{"formula": "C13H13ClN2O3", "sg": "P21", "xc": "r2SCAN", "bandgap (r2SCAN, SOC not included) [eV]": 2.84}